r2SCAN+rVV10 predicts that C5H3ClCuNS in P21/c has a mean Bader charge on copper atoms of 0.58 e, a mean Bader charge on carbon atoms of 0.19 e, a mean Bader charge on nitrogen atoms of -1.29 e, a mean Bader charge on hydrogen atoms of 0.10 e, a mean Bader charge on sulfur atoms of -0.29 e and a mean Bader charge on chlorine atoms of -0.25 e.